First-principles data

## Hf$_2$PdO$_5$ (space group No. 5)
PET-MAD, harmonic, on a structure that the potential relaxed and DFT didn't results
ω$_{upper}$/ω$_{lower}$ of the lowest phonon gap (MLIP, 1 if none): 1
zero-point energy from a machine-learned potential: 66.2 meV atom⁻¹
harmonic lattice entropy at 298 K from ML force field phonons: 157.6 J/(mol K)

## NiW2O6 (space group P42/mnm)
PET-OMat, harmonic, on a structure that the potential relaxed and DFT didn't results
ω$_{upper}$/ω$_{lower}$ of the lowest phonon gap (MLIP, 1 if none): 1.03
zero-point energy from a machine-learned potential: 69.0 meV atom⁻¹
harmonic lattice entropy at 298 K from ML force field phonons: 166.5 J/(mol K)

## Ca2Gd2O5 (space group C2/m)
PET-OMat, harmonic, on a structure that the potential relaxed and DFT didn't results
ω$_{upper}$/ω$_{lower}$ of the lowest phonon gap (MLIP, 1 if none): 1
zero-point energy from a machine-learned potential: 50.2 meV atom⁻¹
harmonic lattice entropy at 298 K from ML force field phonons: 214.2 J/(mol K)

## Zr2TiN4 (space group C2/m)
PET-MAD, harmonic, on a structure that the potential relaxed and DFT didn't results
ω$_{upper}$/ω$_{lower}$ of the lowest phonon gap (MLIP, 1 if none): 1
zero-point energy from a machine-learned potential: 71.9 meV atom⁻¹
harmonic lattice entropy at 298 K from ML force field phonons: 119.7 J/(mol K)

## GaInPb$_2$Te$_5$ (space group No. 33)
PET-MAD, harmonic, on a structure that the potential relaxed and DFT didn't results
ω$_{upper}$/ω$_{lower}$ of the lowest phonon gap (MLIP, 1 if none): 1.13
zero-point energy from a machine-learned potential: 17.5 meV atom⁻¹
harmonic lattice entropy at 298 K from ML force field phonons: 450.9 J/(mol K)

## Sc2MoN4 (space group Pnma)
PET-MAD, harmonic, on a structure that the potential relaxed and DFT didn't results
ω$_{upper}$/ω$_{lower}$ of the lowest phonon gap (MLIP, 1 if none): 1.2
zero-point energy from a machine-learned potential: 75.3 meV atom⁻¹
harmonic lattice entropy at 298 K from ML force field phonons: 116.2 J/(mol K)

## TaTiN$_3$ (space group No. 12)
PET-MAD, harmonic, on a structure that the potential relaxed and DFT didn't results
ω$_{upper}$/ω$_{lower}$ of the lowest phonon gap (MLIP, 1 if none): 1
zero-point energy from a machine-learned potential: 75.1 meV atom⁻¹
harmonic lattice entropy at 298 K from ML force field phonons: 86.0 J/(mol K)

## Sr3La2As4 (space group C2/m)
PET-MAD, harmonic, on a structure that the potential relaxed and DFT didn't results
ω$_{upper}$/ω$_{lower}$ of the lowest phonon gap (MLIP, 1 if none): 1
zero-point energy from a machine-learned potential: 21.5 meV atom⁻¹
harmonic lattice entropy at 298 K from ML force field phonons: 375.3 J/(mol K)

## Zn2V2O7 (space group P-1)
a learned potential, harmonic, on a structure that the potential relaxed and DFT didn't results
ω$_{upper}$/ω$_{lower}$ of the lowest phonon gap (MLIP, 1 if none): 1.27
zero-point energy from a machine-learned potential: 71.5 meV atom⁻¹
harmonic lattice entropy at 298 K from ML force field phonons: 216 J/(mol K)

## Ga$_4$YLa$_3$O$_{12}$ (space group No. 161)
a learned potential, harmonic, on a structure that the potential relaxed and DFT didn't results
ω$_{upper}$/ω$_{lower}$ of the lowest phonon gap (MLIP, 1 if none): 1.04
zero-point energy from a machine-learned potential: 61.6 meV atom⁻¹
harmonic lattice entropy at 298 K from ML force field phonons: 418 J/(mol K)

## CoGaAl2 (space group Cm)
PET-MAD, harmonic, on a structure that the potential relaxed and DFT didn't results
ω$_{upper}$/ω$_{lower}$ of the lowest phonon gap (MLIP, 1 if none): 1
zero-point energy from a machine-learned potential: 42.9 meV atom⁻¹
harmonic lattice entropy at 298 K from ML force field phonons: 105.6 J/(mol K)

## Cu$_2$RuCa$_3$ (space group No. 63)
PET-MAD, harmonic, on a structure that the potential relaxed and DFT didn't results
ω$_{upper}$/ω$_{lower}$ of the lowest phonon gap (MLIP, 1 if none): 1.03
zero-point energy from a machine-learned potential: 26.6 meV atom⁻¹
harmonic lattice entropy at 298 K from ML force field phonons: 219.6 J/(mol K)